| Crystal | Symmetry | System | Theory | Workfunction [eV] | observed |
|---|---|---|---|---|---|
| V4SiC3 | P63/mmc | (10-12) surface | r2SCAN | 3.89 | - |
| La₄AgTe₃ (121) surface | P2/c | - | r²SCAN+rVV10 | 3.01 | - |
| BaZn2InSn | - | (100) film, about 9 Å thick (on the ordered crystal's own axes), with Ag for the outermost In | r2SCAN | 3.25 | - |
| ordered Sr₁.₅Ca₁.₅Au₂ (011) surface | Amm2 | terminated by a half-occupied layer of Ca, with Au and Sr beneath | r2SCAN | 2.72 | - |
| Y₂ZnAs₄ (110) surface | P-4m2 | - | PBEsol | 4.34 | - |
| Au₂Cu₃ | - | (001)-oriented slab, thickness ≈ 15 Å, Li substituted for the outermost Au | HSEsol+SOC | 3.03 | - |
| CoZr₂S₄ (100) surface | Cm | Co-terminated, with Co and 4 S beneath | r2SCAN | 4.28 | - |
| LaAuAs (11-20) surface | P6₃/mmc | 6.6 Å thick film | N12 | 3.26 | - |
| LiMoN₂ (0001) surface | P6₃/mmc | - | r2SCAN | 3.05 | - |
| ordered Hf₀.₅Zr₀.₅Zn₃ (10-10) surface | P-6m2 | terminated by 2 Zn, with Zn and Zr beneath | r2SCAN | 4.39 | - |
| D03 Ta₃W (111) surface | - | Ta-terminated, with Ta and W beneath | r2SCAN | 3.78 | - |
| YGe2 | Cmcm | (111) surface, ending in half a plane of Ge over Ge | r2SCAN | 3.78 | - |
| PdAgZn₂ (110) surface | Fm-3m | 10.8 Å thick film | TM | 4.61 | - |
| LiMg₂Tl (100) surface | Fm-3m | LiTl-terminated, with 2 Mg beneath | r2SCAN | 3.56 | - |
| Zr₆ZnSn (100) surface | Pm-3 | terminated by a half-occupied layer of Zr, with Zr₂Zn beneath | r2SCAN | 3.56 | - |
| ordered Ba₀.₇₅Sr₀.₀₅Ca₀.₂ (100) surface | P4/mmm | terminated by 10 Ba, with Ba₅SrCa₄ beneath | r2SCAN | 2.69 | - |
| TiCu₃Al₂ (10-10) surface | P6₃/mmc | 10.6 Å thick film | LDA | 4.58 | - |
| V2O3 | C2/m | (100) surface, 14.9 Å film | PBEsol | 5.05 | V2O3 (R-3c): work function = 4.9 eV (average for clean surface) |
| Nb3SiC | Cmcm | (130) surface | r²SCAN+rVV10 | 4.40 | - |
| Sc3ZrN4 | Cmmm | (201) surface, ending in Sc3ZrN4 over Sc3ZrN4 | r2SCAN | 2.26 | - |
| Ti3P-type Nb3Si | P42/n | (001) surface, ending in Nb (out of NbSi) over Si (out of NbSi) and Nb | r2SCAN | 4.23 | - |
| PrCuSb₂ (100) surface | P4/nmm | PrCuSb₂-terminated, with PrCuSb₂ beneath | r2SCAN | 3.92 | - |
| LiPd₂Ag₃ (103) surface | P4/mmm | - | r2SCAN | 4.33 | - |
| Hf₆ON₂ (0001) surface | P-31m | - | r2SCAN | 4.44 | - |
| IrSn2 | Fm-3m | (311) surface, 3.8 Å film | PBEsol | 4.23 | - |
| NiPdGe (112) surface | Pnma | spin polarization neglected | r2SCAN | 4.86 | - |
| Y₅PtZn₄ (101) surface | P4/mmm | 6.9 Å thick film | HSE06 | 3.37 | - |
| Ba2MgReO6 | Fm-3m | (100) surface, ending in MgReO4 over O | r2SCAN | 3.75 | - |
| Sc₃MgO (110) surface | Pm-3m | terminated by a half-occupied layer of Sc, with ScMgO beneath | r2SCAN | 3.44 | - |
| Fe₄Ni₅ (110) surface | P4/mmm | - | r2SCAN | 4.63 | - |
| V₂Fe₃Ge₂ (01-15) surface | R3m | V-terminated, with Fe and Ge beneath | r2SCAN | 4.22 | - |
| TiNb₅C₅ (001) surface | C2/m | Nb-terminated, with NbC beneath | r2SCAN | 2.99 | - |